Simulation summary

Crystal  Symmetry  Functional  Remark  Result
ordered Ge0.5Si0.5O2  P3121  DFT (r2SCAN)  -  average self-force constant of Ge 638 N/m; average self-force constant of Si 748 N/m; average self-force constant of O 366 N/m
AgAuMg2  Fm-3m  r2SCAN-L  -  E_f -0.38 eV atom⁻¹
Be2Hg8Se6TeS3  C2  B1WC  doubtful: it includes the strain energy of another functional's geometry  mixing energy relative to BeHg4Se3Te2 and BeHg4Se3S2 in the Imm2 structure 5.259 meV atom⁻¹
CaCu2O3  Pmmn  PBEsol+U  -  ion-clamped dielectric constant 7.89; ionic dielectric constant ε_ion 6.08; refractive index (RI) 2.81; birefringence 1.666; R (below E_g) 0.226; electronic part of the polarisability (α_el) 11.9 Å³ per formula unit
amorphous Bi68Ga22Pb10 oxide  -  r2SCAN+rVV10  a learned potential made the glass  Cahill-Watson-Pohl minimum thermal conductivity at T = 300 K 0.44 W/m-K; high-temperature amorphous limit of thermal conductivity (Cahill–Pohl) 0.46 W/m-K; v_L 2.65 km/s; S-wave velocity 1.46 km/s
I-42d CdGeAs2(110) on P63/mmc InSe(0001)  -  r2SCAN+rVV10  -  work of separation W_sep 0.205 J m-2; minimum atom–atom distance between film and substrate 3.36 Å; interface dipole (ID) 0.0193 eV
ordered In0.5Al0.5Sb  P3m1  DFT (r2SCAN)  -  bulk modulus 49 GPa
Hf2IrNi  P21/m  DFT (r2SCAN)  -  interband imaginary permittivity ε″ at 3 eV 13; interband imaginary permittivity ε″ at 5 eV 12